DFT results

GGA-PBEsol gives tetragonal CrFe2Al intermetallic (space group P4/mmm) a unit cell volume (4 atoms) of 43.65 Å³ and a volume per atom of 10.91 Å³.
r²SCAN+rVV10+SOC predicts that monoclinic PbSnSSe (space group P2/m) has a unit cell volume (8 atoms) of 210.7 Å³.
r²SCAN+U gives triclinic Mo2O2(PO4)(P2O7) (space group P-1) a unit cell volume of 554.8 Å³ and a number of atoms in the cell of 36.
GGA-PBE gives orthorhombic hafnium niobium silicide HfNb3Si4 (space group Pmmm) a unit cell volume of 131.2 Å³ and a number of formula units Z of 1.
r²SCAN gives tetragonal Ra2ZrSi2O8 (space group P4bm) a unit cell volume of 414.2 Å³ and a number of formula units Z of 2.
MS-PBEl predicts that cubic Ta2RuRh intermetallic (space group Fm-3m) has a unit cell volume of 252.1 Å³ and a number of atoms in the cell of 16.
r²SCAN predicts that tetragonal nickel manganese nitride NiMnN (space group P4/mmm) has a unit cell volume of 30.21 Å³ and a number of formula units Z of 1.
DFT-LDA predicts that orthorhombic GeSnO4 (space group Cmmm) has a unit cell volume (12 atoms) of 125.6 Å³.
GGA-PBEsol predicts that tetragonal Na2ZnSiS4 (space group I-4) has a unit cell volume (16 atoms) of 347.4 Å³ and a volume per atom of 21.71 Å³.
MACE-MPA-0 (machine-learned potential) predicts that tetragonal GdGeSn (space group I-4m2) has a unit cell volume of 308.2 Å³, a number of formula units Z of 4 and a volume per atom of 25.68 Å³.
DFT-LDA gives rhombohedral SnGeSi6 (space group R3m) a unit cell volume (hexagonal axes) of 509.9 Å³ and a number of atoms in the cell of 24.
HSE predicts that BaSrCa2Te8 (space group P422) has a unit cell volume (12 atoms) of 409.0 Å³.
r²SCAN+rVV10 gives cubic cobalt aluminum selenide CoAl2Se4 (space group Fd-3m) a unit cell volume of 1156 Å³ and a number of atoms in the cell of 56.
r²SCAN predicts that Co3NiSi4 (space group R3) has a unit cell volume (hexagonal axes, 24 atoms) of 255.3 Å³.
DFT-LDA predicts that rhombohedral GeAs2S2Te2 (space group R3m) has a unit cell volume (hexagonal axes) of 473.0 Å³ and a number of atoms in the cell of 21.
r²SCAN+rVV10 predicts that tetragonal cadmium ruthenium nickel carbide CdRuNi2C (space group P4/mmm) has a unit cell volume (Z = 1) of 59.45 Å³.
GGA-PBEsol gives CsVAs2 (space group Fd-3m) a unit cell volume of 1139 Å³, a number of atoms in the cell of 32 and a volume per atom of 35.59 Å³.
DFT-LDA predicts that cubic barium hafnium molybdenum oxide Ba2HfMoO6 (space group Fm-3m) has a unit cell volume (40 atoms) of 532.2 Å³.
r²SCAN+rVV10 gives orthorhombic TiOBr (space group Pmmn) a unit cell volume of 107.4 Å³, a number of formula units Z of 2 and a volume per atom of 17.90 Å³.
PET-OMAD-S (machine-learned potential) gives rhombohedral strontium gold phosphide Sr2AuP (space group R3m) a unit cell volume (hexagonal axes) of 363.6 Å³, a number of formula units Z of 3 and a volume per atom of 30.30 Å³.
PET-OMat-S (machine-learned potential) gives tetragonal BaAl2Sn2 intermetallic (space group I4/mmm) a unit cell volume of 286.8 Å³ and a number of atoms in the cell of 10.
r²SCAN predicts that cubic VFeIrGa intermetallic (space group F-43m) has a unit cell volume of 210.7 Å³ and a number of atoms in the cell of 16.
r²SCAN predicts that tetragonal rhodium zinc telluride Rh8Zn6Te (space group P4/mmm) has a unit cell volume (15 atoms) of 214.0 Å³.
r²SCAN gives hexagonal tantalum niobium nitride Ta2Nb3N5 (space group P-6m2) a unit cell volume of 108.3 Å³ and a number of atoms in the cell of 10.
GGA-PBEsol gives δ-WN (space group P-6m2) a unit cell volume (Z = 1) of 20.12 Å³ and a volume per atom of 10.06 Å³.
r²SCAN+rVV10 predicts that tetragonal silver palladium sulfide AgPd3S4 (space group P4_2/m) has a unit cell volume (16 atoms) of 289.0 Å³ and a volume per atom of 18.06 Å³.
r²SCAN gives tetragonal neodymium vanadium oxide NdVO4 (space group I4_1/amd) a unit cell volume of 349.0 Å³ and a number of formula units Z of 4.
rev-vdW-DF2 gives orthorhombic SnGeO2 (space group Aem2) a unit cell volume of 265.9 Å³ and a number of formula units Z of 4.
r²SCAN+rVV10 predicts that triclinic KIBr6 (space group P1) has a unit cell volume (Z = 1) of 278.8 Å³.
r²SCAN+U gives monoclinic rubidium bismuth oxide RbBiO2 (space group C2/c) a unit cell volume (16 atoms) of 341.9 Å³ and a volume per atom of 21.37 Å³.
r²SCAN gives monoclinic Y2O3 a unit cell volume (30 atoms) of 412.8 Å³ and a volume per atom of 13.76 Å³.
GGA-PBEsol predicts that TiNbCN (space group I41md) has a unit cell volume (16 atoms) of 163.5 Å³.